Task: estimate the r2SCAN with HSE06 band edges result for a Sr vacancy in Sr3O(CO4) in I4/mcm (Wyckoff site 8h, x = 0.18, y = 0.68, z = 0) (remark: further charges may be stable).
Answer: transition level ε(+/2+) measured from the VBM 0.79 eV, transition level ε(+/2+) measured down from the CBM 5.79 eV, transition level ε(2−/−) measured from the VBM 1.26 eV and transition level ε(2−/−) measured down from the CBM 5.32 eV

Task: estimate the DFT (r2SCAN) result for CaAsO2I in P21/m.
Answer: closest As–O contact distance 1.77 Å, closest Ca–O contact distance 2.34 Å and closest Ca–I contact distance 3.23 Å

Q: What does r2SCAN with HSE06 band edges give for substitutional Co on the Sc site in SrCuScSe2S in Cmcm?
A: The transition level ε(−/0) measured from the VBM is 0.07 eV and the transition level ε(−/0) measured down from the CBM is 1.54 eV.

Task: estimate the r2SCAN+rVV10 and r2SCAN result for Sr(OH)2·H2O in Pmc21.
Answer: dominant Raman mode frequency 3757 cm^-1, integrated intensity of the strongest Raman line as a percentage of the total 25, absolute Raman efficiency of the dominant peak 55 ×10⁻⁹ per cm per sr, total Raman scattering efficiency 220 ×10⁻⁹ per cm per sr and mean optical dielectric constant 2.61

Task: estimate the DFT (r2SCAN) result for LaMg5Ga3 in Cmcm.
Answer: ρλ product along the least favorable axis 32.1 ×10⁻¹⁶ Ω m²

Task: estimate the DFT (r2SCAN) result for the 119Sn Mössbauer spectrum of La3RhSn in Amm2.
Answer: Sn Mössbauer shift δ (w.r.t. CaSnO3 or SnO2) 1.86 mm/s, quadrupole splitting ΔE_Q of Sn 0.23 mm/s, main component V_zz of the EFG tensor at Sn -2.63 ×10²¹ V/m² and (V_xx − V_yy)/V_zz at the Sn site 0.58

Q: What does DFT (r2SCAN) give for FeCoSi2 in P21?
A: The DOS at the Fermi level is 0.14 per eV per atom.

Task: estimate the DFT (r2SCAN) result for ScZr4TiSi4 in P4/m.
Answer: size of the Zr NMR quadrupolar coupling C_Q 10.6 MHz, highest-frequency Zr NQR line 3.14 MHz, main component V_zz of the EFG tensor at Ti 0.68 ×10²¹ V/m², (V_xx − V_yy)/V_zz at the Ti site 0.49, size of the Ti NMR quadrupolar coupling C_Q 4.07 MHz and highest-frequency Ti NQR line 0.851 MHz

Q: What does DFT (LDA) give for MgNbCu4 in F-43m (on the lattice of MgZrCu4)?
A: The near-Fermi-level density of states (DOS, window half-width ≈ 0.2 eV) is 0.879 states/eV per atom.

Task: estimate the DFT (r2SCAN) result for TiTa8 in I4/mmm.
Answer: shear modulus G 52.0 GPa, elastic modulus (E) 143 GPa, Poisson's ratio σ 0.37, volumetric mass density 15.4 g/cm3, bulk modulus under hydrostatic loading 186 GPa and universal elastic anisotropy index 0.27

Q: What does DFT (r2SCAN) give for ScHf2Ir3 in P4/mmm?
A: The Sc 3d partial density of states at the Fermi level per eV per Sc atom is 0.29, the Hf 5d partial density of states at the Fermi level per eV per Hf atom is 0.68 and the Ir 5d partial density of states at the Fermi level per eV per Ir atom is 0.35.

Q: What does hybrid DFT (HSE06) give for Ba3LaCu4 in P4/mmm?
A: The calculated E_g is 0.0 eV.

Q: What does DFT (r2SCAN) give for TiPdAgAl in F-43m?
A: The average Bader charge of Ti is 1.45 e, the average Bader charge of Pd is -1.65 e, the average Bader charge of Ag is -1.05 e and the average Bader charge of Al is 1.24 e.

Q: What does hybrid DFT (HSE06) give for the Te self-interstitial in ordered Hg0.25Cd0.75Te in I-42m?
A: The transition level ε(+/2+) measured from the VBM is 0.27 eV, the transition level ε(+/2+) measured down from the CBM is 0.88 eV, the transition level ε(0/+) measured from the VBM is 0.31 eV and the transition level ε(0/+) measured down from the CBM is 0.84 eV.

Q: What does r2SCAN+SOC give for holes in zinc-blende MgSe in F-43m?
A: The maximum power factor per unit relaxation time (PF/τ) for Seebeck magnitudes ≥ 100 μV/K at room temperature is 12 ×10¹⁰ W/(m K² s).

Task: estimate the DFT (LDA) result for NbW3S5Te3 in P3m1 (under biaxial strain of +1.5% in the (0001) plane).
Answer: near-Fermi-level density of states (DOS, window half-width ≈ 0.4 eV) 0.266 states/eV per atom